DFT results

r2SCAN run on hexagonal GaPt2Sn (P-6m2) finished: reflection dip wavelength λ_dip = 480 nm, reflectivity at the dip = 45 %
r2SCAN run on rhombohedral Hf4Ir2Mn (R-3m) finished: reflection dip wavelength λ_dip = 720 nm, reflectivity at the dip = 43 %
r2SCAN run on tetragonal AlNi9Ta2 (P4/mmm) finished: reflection dip wavelength λ_dip = 630 nm, reflectivity at the dip = 58 %
r2SCAN run on monoclinic In3PdSr2 (Cm) finished: reflection dip wavelength λ_dip = 400 nm, reflectivity at the dip = 48 %